Simulation summary

anatase (TiO₂), complex of the oxygen vacancy and an yttrium atom occupying a titanium lattice site (V_O–Y_Ti) by HSE06 (remark: shallow levels aren't counted) => upper limit of the stable charge-state range 2 e
AlN, complex of a zinc atom occupying an aluminum lattice site and a hafnium atom occupying an aluminum lattice site (Zn_Al–Hf_Al) by HSE06 (remark: shallow levels aren't counted) => upper limit of the stable charge-state range 1 e, min. stable charge state -1 e
HfO2 (Pca21), La on Hf's site next to Ta on Hf's site by HSE06 (remark: the host may rearrange around La_Hf–Ta_Hf(+2); shallow levels aren't counted) => upper limit of the stable charge-state range 2 e
beta-Si3N4 (P63/m), B on Si's site next to O on N's site by HSE06 (remark: shallow levels aren't counted) => upper limit of the stable charge-state range 0 e, min. stable charge state -2 e
zircon-type HfSiO₄, complex of a hydrogen interstitial and the silicon vacancy (Hᵢ–V_Si) by HSE06 (remark: the host may rearrange around v_Si–H_i(+1); shallow levels aren't counted) => upper limit of the stable charge-state range 1 e
diamond cubic Si (Fd-3m), As on Si's site next to Se on Si's site by HSE06 (remark: shallow levels aren't counted) => upper limit of the stable charge-state range 1 e, min. stable charge state 0 e
ZnTe, complex of a chlorine atom occupying a tellurium lattice site and a chlorine atom occupying a tellurium lattice site (Cl_Te–Cl_Te) by HSE06 (remark: shallow levels aren't counted) => upper limit of the stable charge-state range 2 e
GaAs, complex of a tellurium atom occupying an arsenic lattice site and a copper atom occupying a gallium lattice site (Te_As–Cu_Ga) by HSE06 (remark: shallow levels aren't counted) => upper limit of the stable charge-state range 0 e, min. stable charge state -1 e